Simulation summary

Q: What does DFT-r2SCAN give for RuMoNb (space group P4/nmm)?
A: The absolute value of eQV_zz/h at the molybdenum nucleus is 1.56 MHz, the highest-frequency Mo NQR line is 0.469 MHz, the EFG V_zz (Ru) is -1.14 ×10²¹ V/m², the EFG asymmetry (Ru) is 0.00, the absolute value of eQV_zz/h at the ruthenium nucleus is 12.7 MHz and the highest-frequency Ru NQR line is 3.80 MHz.

Task: estimate the r2SCAN+rVV10 result for AlIn2KCl6 (space group P-3m1).
Answer: absolute value of eQV_zz/h at the indium nucleus 58.1 MHz, highest-frequency In NQR line 9.68 MHz, EFG V_zz (Al) 0.023 ×10²¹ V/m², EFG asymmetry (Al) 0.00, absolute value of eQV_zz/h at the aluminum nucleus 0.083 MHz and highest-frequency Al NQR line 0.025 MHz

Task: estimate the DFT-r2SCAN result for Sr2Pd4ZnSn3 (space group P-4m2).
Answer: absolute value of eQV_zz/h at the zinc nucleus 11.1 MHz and highest-frequency Zn NQR line 3.33 MHz

Q: What does r2SCAN+rVV10 give for C14H12CuN8S2 (space group C2/c)?
A: The absolute value of eQV_zz/h at the sulfur nucleus is 34.8 MHz and the highest-frequency S NQR line is 17.4 MHz.

Q: What does r2SCAN+rVV10 give for U2MgRb2S6 (space group C2/m)?
A: The absolute value of eQV_zz/h at the magnesium nucleus is 2.24 MHz and the highest-frequency Mg NQR line is 0.644 MHz.

Q: What does DFT-r2SCAN give for SnZnLa2 (space group P4/mmm)?
A: The absolute value of eQV_zz/h at the zinc nucleus is 8.10 MHz, the highest-frequency Zn NQR line is 2.43 MHz, the EFG V_zz (Sn) is -7.42 ×10²¹ V/m² and the EFG asymmetry (Sn) is 0.00.

Q: What does DFT-r2SCAN give for Ti2Mn2CoIrSi2 (space group P-4m2)?
A: The absolute value of eQV_zz/h at the cobalt nucleus is 4.58 MHz, the highest-frequency Co NQR line is 0.982 MHz and the EFG asymmetry (Si) is 0.63.

Task: estimate the DFT-r2SCAN result for AgPd2Sc2 (space group C2/c).
Answer: absolute value of eQV_zz/h at the palladium nucleus 182 MHz, highest-frequency Pd NQR line 49.9 MHz, EFG V_zz (Ag) 6.18 ×10²¹ V/m² and EFG asymmetry (Ag) 0.98

Q: What does DFT-r2SCAN give for AgPd2Co (space group R-3m)?
A: The absolute value of eQV_zz/h at the palladium nucleus is 86.5 MHz, the highest-frequency Pd NQR line is 25.9 MHz, the EFG V_zz (Ag) is -1.01 ×10²¹ V/m² and the EFG asymmetry (Ag) is 0.00.

Task: estimate the DFT-r2SCAN result for AlInNb4C2 (space group P-6m2).
Answer: absolute value of eQV_zz/h at the aluminum nucleus 15.0 MHz, highest-frequency Al NQR line 4.50 MHz, EFG V_zz (C) 0.11 ×10²¹ V/m² and EFG asymmetry (C) 0.00

Task: estimate the DFT-r2SCAN result for Zn3Cu2Ba (space group Cmcm).
Answer: absolute value of eQV_zz/h at the copper nucleus 13.1 MHz and highest-frequency Cu NQR line 6.75 MHz

Task: estimate the r2SCAN+rVV10 result for C6H4LiNO3 (space group C2/c).
Answer: absolute value of eQV_zz/h at the nitrogen nucleus 1.70 MHz and highest-frequency N NQR line 1.33 MHz

Task: estimate the DFT-r2SCAN result for Zn3Pd2Hf (space group P6/mmm).
Answer: absolute value of eQV_zz/h at the palladium nucleus 16.9 MHz, highest-frequency Pd NQR line 5.08 MHz, EFG V_zz (Zn) 5.69 ×10²¹ V/m², EFG asymmetry (Zn) 0.80, absolute value of eQV_zz/h at the zinc nucleus 16.8 MHz and highest-frequency Zn NQR line 4.58 MHz

Q: What does r2SCAN+U give for TiCaF5 (space group P21/c)?
A: The absolute value of eQV_zz/h at the titanium nucleus is 41.5 MHz and the highest-frequency Ti NQR line is 8.23 MHz.

Q: What does DFT-r2SCAN give for Zn3Au2Sc (space group P6/mmm)?
A: The absolute value of eQV_zz/h at the zinc nucleus is 14.9 MHz and the highest-frequency Zn NQR line is 4.25 MHz.

Q: What does r2SCAN+U give for BaMoP2O8 (space group C2/m)?
A: The absolute value of eQV_zz/h at the molybdenum nucleus is 7.53 MHz, the highest-frequency Mo NQR line is 2.04 MHz, the EFG V_zz (P) is -2.78 ×10²¹ V/m² and the EFG asymmetry (P) is 0.36.

Q: What does DFT-r2SCAN give for Pt6NbLi (space group P4/mmm)?
A: The absolute value of eQV_zz/h at the niobium nucleus is 3.91 MHz and the highest-frequency Nb NQR line is 0.651 MHz.

Q: What does DFT-r2SCAN give for Ba2SrTcO6 (space group P21/c)?
A: The absolute value of eQV_zz/h at the strontium nucleus is 19.9 MHz, the highest-frequency Sr NQR line is 3.28 MHz, the EFG V_zz (Tc) is 11.1 ×10²¹ V/m², the EFG asymmetry (Tc) is 0.38, the absolute value of eQV_zz/h at the technetium nucleus is 34.7 MHz and the highest-frequency Tc NQR line is 5.71 MHz.

Task: estimate the r2SCAN+U+rVV10 result for Ti2KBr6 (space group C2/m).
Answer: absolute value of eQV_zz/h at the titanium nucleus 29.8 MHz and highest-frequency Ti NQR line 6.11 MHz

Task: estimate the r2SCAN+rVV10 result for C8H24Ge4MnN2S10 (space group I-4).
Answer: absolute value of eQV_zz/h at the germanium nucleus 26.0 MHz and highest-frequency Ge NQR line 4.31 MHz

Q: What does DFT-r2SCAN give for Ga3Rh2RuZr3 (space group P-62m)?
A: The absolute value of eQV_zz/h at the gallium nucleus is 20.3 MHz and the highest-frequency Ga NQR line is 10.3 MHz.

Task: estimate the DFT-r2SCAN result for Ti2ZnN (space group R-3m).
Answer: absolute value of eQV_zz/h at the zinc nucleus 27.7 MHz, highest-frequency Zn NQR line 8.30 MHz, EFG V_zz (N) -0.11 ×10²¹ V/m², EFG asymmetry (N) 0.00, absolute value of eQV_zz/h at the nitrogen nucleus 0.056 MHz and highest-frequency N NQR line 0.042 MHz

Q: What does r2SCAN+rVV10 give for ZrInCl5 (space group C2/c)?
A: The absolute value of eQV_zz/h at the zirconium nucleus is 69.2 MHz and the highest-frequency Zr NQR line is 20.3 MHz.

Q: What does r2SCAN+U give for PtCoCa2O6 (space group P-1)?
A: The absolute value of eQV_zz/h at the cobalt nucleus is 157 MHz and the highest-frequency Co NQR line is 33.6 MHz.

Task: estimate the DFT-r2SCAN result for BaPt2Ga2 (space group Fddd).
Answer: absolute value of eQV_zz/h at the gallium nucleus 46.9 MHz and highest-frequency Ga NQR line 25.1 MHz

Task: estimate the DFT-r2SCAN result for Ga7MgLa2 (space group P-4m2).
Answer: absolute value of eQV_zz/h at the magnesium nucleus 7.15 MHz and highest-frequency Mg NQR line 2.15 MHz

Q: What does DFT-r2SCAN give for Zn2CuPt2Ti2Mg (space group P-4m2)?
A: The absolute value of eQV_zz/h at the titanium nucleus is 0.617 MHz, the highest-frequency Ti NQR line is 0.129 MHz, the EFG V_zz (Cu) is 1.10 ×10²¹ V/m², the EFG asymmetry (Cu) is 0.00, the absolute value of eQV_zz/h at the copper nucleus is 5.86 MHz and the highest-frequency Cu NQR line is 2.93 MHz.

Task: estimate the DFT-r2SCAN result for In2PtK2O6 (space group C2/m).
Answer: absolute value of eQV_zz/h at the indium nucleus 180 MHz and highest-frequency In NQR line 30.0 MHz

Q: What does r2SCAN+rVV10 give for Ba2MgZnBi4 (space group I-4m2)?
A: The absolute value of eQV_zz/h at the magnesium nucleus is 1.72 MHz, the highest-frequency Mg NQR line is 0.516 MHz and the EFG V_zz (Zn) is 0.00 ×10²¹ V/m².

Q: What does DFT-r2SCAN give for ordered IrGa0.5Al0.5 (space group P4/mmm)?
A: The absolute value of eQV_zz/h at the aluminum nucleus is 0.835 MHz and the highest-frequency Al NQR line is 0.251 MHz.

Task: estimate the r2SCAN+rVV10 result for ThHg2Cs2I6 (space group C2/m).
Answer: absolute value of eQV_zz/h at the thorium nucleus 704 MHz and highest-frequency Th NQR line 195 MHz

Task: estimate the r2SCAN+rVV10 result for CsAlP2Se7 (space group C2).
Answer: absolute value of eQV_zz/h at the aluminum nucleus 2.09 MHz, highest-frequency Al NQR line 0.620 MHz, EFG V_zz (P) 2.52 ×10²¹ V/m² and EFG asymmetry (P) 0.13